Computed values

formula	space group	case	method	remark	result
Ag(001) on TiO2(101) (anatase structure)	-	-	r2SCAN+rVV10	this method failed a lab check: a work of adhesion's change between two substrates	W_sep 0.670 J/m2; min(W_sep, 2γ_metal) 0.668 J/m2; equilibrium wetting angle θ_eq 119 deg
Na4AgCl5	C2/m	Se replacing Cl (SeCl) (site 2 of 3), 1/15 substitution	HSE06	-	energy of substitution 3.28 eV
WFe2B4	Immm	-	r2SCAN	-	shear modulus 199 GPa; elastic modulus (E) 479 GPa; Poisson's ratio σ 0.20; volumetric mass density 9.61 g/cm³; modulus of hydrostatic compression 270 GPa; universal anisotropy index (5G_V/G_R + K_V/K_R − 6) 0.06
FeRh4CuAl2	P4/mmm	-	r2SCAN	-	mean net atomic charge of Fe from Bader analysis 0.76 e; mean net atomic charge of Rh from Bader analysis -1.23 e; mean net atomic charge of Cu from Bader analysis 0.17 e; mean net atomic charge of Al from Bader analysis 2.00 e
BiCuCr2O8	I-4m2	-	r2SCAN+U	-	m_e* in the ab plane 3.0 mₑ; effective electron mass in the c direction 0.84 mₑ
NdCrO4Cl	C2/m	-	r2SCAN	4f levels left out	E_hull 0.0 meV per atom; volumetric mass density 4.03 g/cm³
Ba3In2O5Se	P4/mmm	-	HSE06 with spin–orbit coupling	-	relaxation-time-normalized electrical conductivity of the undoped crystal parallel to the a axis at 900 K 0.0019 ×10¹⁸ per Ω m s; undoped conductivity σ along lattice vector c divided by scattering time τ at 900 K 0.0016 ×10¹⁸ per Ω m s
Ca2VWO6	C2/m	-	r2SCAN+U	-	volume 11.7 A^3/atom
C5H9Al3FN2O12P3	P-1	-	r2SCAN+rVV10	-	2p orbital population per F atom (occupied states) 5.7; occupied F 2p band center relative to the valence band maximum -3.50 eV
Mg5Pt	P-62m	-	r2SCAN	-	number of electrons per f.u. not assigned to any atom 2.11
Mg0.5Zn0.5Te	P63mc	random alloy	r2SCAN+rVV10	-	mixing energy 15.9 meV per atom; interaction parameter Ω 0.127 eV per shared site; volumetric mass density 4.66 g/cm³; unit-cell volume increase over the Vegard value 0.0 %
Cs3Pm2SmTe6	C2/m	-	r2SCAN+rVV10	-	electron effective mass m* 0.46 mₑ
Rb2ThUN4	P2/m	-	r2SCAN	-	electron effective mass m* 5.20 mₑ
diyttrium trichloride	C2/m	-	r2SCAN with spin–orbit coupling	The undoped crystal's own electrons and holes change the coefficient by 10 μV/K or more up to 10¹⁸ per cm³ at 600 K and up to 10²⁰ at 900 K, and the second set's often at heavier doping and lower temperature too. Those values, of which some even have their sign reversed, hang on the gap, and on giving electrons and holes the same relaxation time. r2SCAN usually makes a gap too narrow. HSE06 gives these bands a gap of 1.22 eV	σ/τ (undoped, best-conducting axis, 600 K) 0.0056 ×10¹⁸ per Ω m s; σ/τ (undoped, best-conducting axis, 900 K) 0.14 ×10¹⁸ per Ω m s; relaxation-time-normalized conductivity at 600 K (undoped, second-highest principal value) 0.0030 ×10¹⁸ per Ω m s; relaxation-time-normalized conductivity at 900 K (undoped, second-highest principal value) 0.057 ×10¹⁸ per Ω m s; undoped conductivity-to-relaxation-time ratio in the third most conductive principal direction at 600 K 0.0017 ×10¹⁸ per Ω m s; undoped conductivity-to-relaxation-time ratio in the third most conductive principal direction at 900 K 0.033 ×10¹⁸ per Ω m s
RbSrLuTeO6	F-43m	-	r2SCAN	-	net magnetization 0.00 Bohr magnetons per atom
SmOF	R-3m	-	r2SCAN	-	incompressibility 141 GPa
Sc0.65Ga0.35TaO4	P2/c	substitutionally disordered alloy	r2SCAN	-	mean separation between nearest-neighbor gallium and oxygen atoms 2.01 Å; mean separation between nearest-neighbor scandium and oxygen atoms 2.11 Å
Ge16Sb13Se71 glass	-	-	r2SCAN+rVV10	a learned potential made the glass	specific mass 4.53 g/cm³
δ-NbN (100)/LaZn5 (11-21) junction	-	-	r2SCAN+rVV10	-	W_sep 1.69 J/m2; shortest distance across the interface 2.11 Å; contact potential difference (CPD) -0.76 eV
Ca2NiPtSn4	Amm2	-	r2SCAN	-	imaginary dielectric function ε_2 (interband only) at 0.5 eV 38; imaginary dielectric function ε_2 (interband only) at 0.75 eV 29; imaginary dielectric function ε_2 (interband only) at 1 eV 20; imaginary dielectric function ε_2 (interband only) at 1.25 eV 19; imaginary dielectric function ε_2 (interband only) at 1.5 eV 18; imaginary dielectric function ε_2 (interband only) at 2 eV 19
TaW2Si5(104) surface	P4/mmm	-	r2SCAN	-	γ_surf 1.87 J/m2
Td-niobium iridium tetratelluride	-	-	HSE06	-	calculated fundamental gap including spin–orbit effects 0.00 eV
tetrahedrite Cu12Sb4S13	-	-	r2SCAN	-	imaginary dielectric function ε_2 (interband only) at 0.5 eV 11; imaginary dielectric function ε_2 (interband only) at 0.75 eV 4.7; imaginary dielectric function ε_2 (interband only) at 1 eV 2.6; imaginary dielectric function ε_2 (interband only) at 1.25 eV 2.0; imaginary dielectric function ε_2 (interband only) at 1.5 eV 1.1; imaginary dielectric function ε_2 (interband only) at 2 eV 5.1
Y2Sc6Zr	P6/mmm	-	r2SCAN	-	PDOS(E_F) of yttrium 4d orbitals per eV per atom of Y 0.91; PDOS(E_F) of scandium 3d orbitals per eV per atom of Sc 1.14; PDOS(E_F) of zirconium 4d orbitals per eV per atom of Zr 1.06
TaW4MoN6	P3m1	-	TPSS	-	density of states within about 0.4 eV of the Fermi energy 0.675 states/eV per atom
Ba2BiCu2S5	C2/m	-	r2SCAN	-	stiffness matrix element C46 0.7 GPa
CoGaAl2	Cmcm	-	r2SCAN	-	net magnetization 0.00 Bohr magnetons per atom
Hf3ZrIr12	P4/mmm	-	r2SCAN	-	5d orbital population per Hf atom (occupied states) 3.1; occupied Hf 5d band center relative to the Fermi level -3.30 eV; 4d orbital population per Zr atom (occupied states) 3.1; occupied Zr 4d band center relative to the Fermi level -3.19 eV; 5d orbital population per Ir atom (occupied states) 7.9; occupied Ir 5d band center relative to the Fermi level -3.03 eV
CaAu2GeS4	I222	-	r2SCAN and r2SCAN+rVV10	signs depend on the cell's orientation	r41^ion 1.06 pm/V; r52^ion 0.15 pm/V; r63^ion -1.81 pm/V
PrCuSe2	P21/c	-	r2SCAN	-	closest Cu–Se contact distance 2.46 Å; closest Pr–Se contact distance 2.96 Å
RbCu3S2	C2/m	-	r2SCAN	-	average phonon frequency of the Rb atoms 81 cm-1; average phonon frequency of the Cu atoms 110 cm-1; average phonon frequency of the S atoms 233 cm-1
Y2RhNiAl(100) surface	Imm2	film 4.1 angstroms in thickness	HSE06	-	WF 3.24 eV